Computed values

* AlZnCuAu in P4mm, #99: PBEsol (ρλ)_avg over directions 10.70 10⁻¹⁶ Ω m², product of resistivity and electron mean free path in the ab plane 10.19 10⁻¹⁶ Ω m², c-axis resistivity–mean free path product 11.90 10⁻¹⁶ Ω m², ν_H 0.388